Within r2SCAN+rVV10, Ba4Bi2N (I4/mmm) is found to have a density of states at the Fermi level with spin-orbit coupling of 0.38 per eV per atom. SrAc3Fe4O12 (Amm2) was studied in r2SCAN+U, where its density of states at the Fermi level with spin-orbit coupling equals 0.10 per eV per atom. Au8Zn2Al3 (Cmmm) was studied in r²SCAN, where its density of states at the Fermi level with spin-orbit coupling equals 0.29 per eV per atom. Within r2SCAN+rVV10, Fe2TaTe3 (P2_1/m) is found to have a density of states at the Fermi level with spin-orbit coupling of 0.21 per eV per atom. IrCuAg (P4/nmm) was studied in r²SCAN, where its density of states at the Fermi level with spin-orbit coupling equals 0.39 per eV per atom. Within r²SCAN, Hf3MnCo2 (P4/mmm) is found to have a density of states at the Fermi level with spin-orbit coupling of 0.52 per eV per atom and a cohesive energy Ec including the spin-orbit interaction of 5.38 eV/atom. Within r²SCAN, Li4CuAuSb2 (P-4m2) is found to have a density of states at the Fermi level with spin-orbit coupling of 0.006 per eV per atom. ordered Hf0.25Zr0.75N (R-3m) was studied in r²SCAN, where its density of states at the Fermi level with spin-orbit coupling equals 0.30 per eV per atom and its cohesive energy Ec including the spin-orbit interaction equals 7.17 eV/atom. Within r²SCAN, Sc2Pt2Au (P4/mbm) is found to have a density of states at the Fermi level with spin-orbit coupling of 0.65 per eV per atom. Within r²SCAN, HfV6P4 (P-6m2) is found to have a density of states at the Fermi level with spin-orbit coupling of 0.56 per eV per atom and a cohesive energy Ec including the spin-orbit interaction of 5.23 eV/atom. Within r²SCAN, BiNi2O4 (Fd-3m) is found to have a density of states at the Fermi level with spin-orbit coupling of 0.31 per eV per atom. Within r²SCAN, CaPtZn3 (Cmcm) is found to have a density of states at the Fermi level with spin-orbit coupling of 0.35 per eV per atom and a cohesive energy Ec including the spin-orbit interaction of 2.84 eV/atom. Within r²SCAN, CaPd6Bi (P4/mmm) is found to have a density of states at the Fermi level with spin-orbit coupling of 0.28 per eV per atom. Within r²SCAN, V2CuSb3 (P-4m2) is found to have a density of states at the Fermi level with spin-orbit coupling of 0.23 per eV per atom. Within r²SCAN, LaMgPtAl (C2/m) is found to have a density of states at the Fermi level with spin-orbit coupling of 0.56 per eV per atom and a cohesive energy Ec including the spin-orbit interaction of 4.43 eV/atom. Within r²SCAN, CaPtGeSi (Cmcm) is found to have a density of states at the Fermi level with spin-orbit coupling of 0.36 per eV per atom. CaAuIn (Pnma) was studied in r²SCAN, where its density of states at the Fermi level with spin-orbit coupling equals 0.40 per eV per atom. Within r²SCAN, ScMg2Pt (F-43m) is found to have a density of states at the Fermi level with spin-orbit coupling of 0.66 per eV per atom and a cohesive energy Ec including the spin-orbit interaction of 3.78 eV/atom. Within r²SCAN, Ta3Sn (Pm-3n) is found to have a density of states at the Fermi level with spin-orbit coupling of 1.25 per eV per atom. Within r²SCAN, Sr3LaAl3TaO12 (Amm2) is found to have a density of states at the Fermi level with spin-orbit coupling of 0.26 per eV per atom. Within r2SCAN+rVV10, HgSnPo (P4/nmm) is found to have a density of states at the Fermi level with spin-orbit coupling of 0.13 per eV per atom. Within r²SCAN, Ca2ScPt4Al3 (P-4m2) is found to have a density of states at the Fermi level with spin-orbit coupling of 0.55 per eV per atom and a cohesive energy Ec including the spin-orbit interaction of 5.03 eV/atom. YHfRh (Pnma) was studied in r²SCAN, where its density of states at the Fermi level with spin-orbit coupling equals 0.82 per eV per atom and its cohesive energy Ec including the spin-orbit interaction equals 5.80 eV/atom. Ni3Pt2Si2 (C2/m) was studied in r²SCAN, where its density of states at the Fermi level with spin-orbit coupling equals 0.44 per eV per atom and its cohesive energy Ec including the spin-orbit interaction equals 5.26 eV/atom.